First-principles data

We ran LDA on Pd2HfGa (space group Fm-3m) and found that its unit cell volume is 248.2 Å³ and its number of atoms in the cell is 16. We ran CHGNet 0.3.0 (machine-learned potential) on FeNi₂Te₄ (space group C2/m) and found that its volume of the unit cell (Z = 2) is 282.8 Å³. When PtNb₂Se₆ (space group C2/m) is calculated with r²SCAN+D3(BJ), the conventional cell volume (Z = 2) is 395.6 Å³ and the volume per atom is 21.98 Å³. We ran r²SCAN on LaScHfO₅ (space group P2₁2₁2₁) and found that its volume of the conventional unit cell (Z = 4) is 417.6 Å³ and its volume per atom is 13.05 Å³. When CsSrUBr₆ (space group P-31c) is calculated with r²SCAN+U, the volume of the conventional unit cell (18 atoms) is 822.1 Å³. When CoPt₃GeSi₃ (space group Pm) is calculated with LDA, the volume of the unit cell (Z = 1) is 113.2 Å³ and the volume per atom is 14.15 Å³. When InBiO4 (space group Cmcm) is calculated with MS-PBEl, the unit cell volume is 382.0 Å³ and the number of formula units Z is 4. We ran HSE06 on Ti₂Tl (space group I4/mmm) and found that its volume of the conventional unit cell is 110.8 Å³ and its number of formula units Z is 2. When KB₃S₅ (space group P1) is calculated with PBEsol, the unit cell volume is 183.5 Å³ and the number of atoms in the cell is 9. We ran r²SCAN on Zr4AgCu (space group P4/mmm) and found that its conventional cell volume is 121.8 Å³ and its number of formula units Z is 1. We ran r²SCAN on Ni₁₄AlSi (space group P4/mmm) and found that its volume of the conventional unit cell is 170.1 Å³, its number of atoms in the cell is 16 and its volume per atom is 10.63 Å³. When Mg₃ZnBi₂Sb₂N₈ (space group P1) is calculated with r²SCAN, the conventional cell volume is 239.3 Å³, the number of atoms in the cell is 16 and the volume per atom is 14.96 Å³. When Bi₄Cu₄S₉ (space group Pnma) is calculated with r²SCAN, the unit cell volume (68 atoms) is 1454 Å³. We ran r²SCAN on ZnSnF6 (space group R-3) and found that its unit cell volume (hexagonal axes) is 318.5 Å³ and its number of atoms in the cell is 24. When Na₃Os₅Pb₂ (space group P2/m) is calculated with r²SCAN, the volume of the unit cell is 1751 Å³, the number of formula units Z is 8 and the volume per atom is 21.89 Å³. We ran r²SCAN+rVV10 on skutterudite CoAs3 (space group Im-3) and found that its volume of the conventional unit cell is 546.2 Å³ and its number of atoms in the cell is 32. We ran r²SCAN+rVV10 on W₂MoSe₄S₂ (space group P3m1) and found that its volume of the conventional unit cell (Z = 1) is 183.3 Å³. When RbPO3 (space group Cmcm) is calculated with r²SCAN, the cell volume is 633.6 Å³ and the number of atoms in the cell is 40. We ran rev-vdW-DF2 on Sn₃GeSe₄ (space group Cmc2₁) and found that its volume of the unit cell is 846.3 Å³ and its number of atoms in the cell is 32. We ran MACE-MPA-0 (machine-learned potential) on Ti₂SO (space group Imm2) and found that its volume of the conventional unit cell (8 atoms) is 108.4 Å³. When Zn₂HfSnO₆ (space group R3) is calculated with PBEsol, the volume of the conventional unit cell (hexagonal axes, Z = 3) is 343.1 Å³. When Ta2Ir2AlSb (space group I-42d) is calculated with PET-MAD-S 1.6 (machine-learned potential), the volume of the unit cell is 456.8 Å³ and the number of atoms in the cell is 24. We ran r²SCAN+SOC on In₄NP₃ (space group P3m1) and found that its volume of the conventional unit cell is 184.4 Å³ and its number of formula units Z is 1. We ran r²SCAN on CaF₂ (space group Pnnm) and found that its cell volume V is 95.76 Å³, its number of atoms in the cell is 6 and its volume per atom is 15.96 Å³.